First-principles data

Cd₁₇Al₂Si₆O₃₂ (P1̄, No. 2) was studied in r2SCAN, where its volume equals 13 Å³ per atom.
Mg₈Rh₂Ag (C2/m, No. 12) was studied in r2SCAN, where its formation energy equals -0.3 eV per atom.